Simulation summary

I4/mmm MoSi2(001) on P21/c HfO2(10-1) by r2SCAN+rVV10 -> minimum interfacial distance 1.65 angstrom, interfacial dipole energy 0.98 eV